DFT results

Crystal  Symmetry  Functional  Electronic density of states at the Fermi level N(E$_F$) [per eV per atom]
intermetallic MnNi$_3$Zn$_2$  No. 123  DFT-r2SCAN  0.36
intermetallic Sc$_3$Ir$_2$In$_4$  No. 174  DFT-r2SCAN  0.41
Ti6CrSn2  P-62m  DFT-r2SCAN  0.42
intermetallic Ta$_2$NiPt  No. 99  DFT-r2SCAN  0.43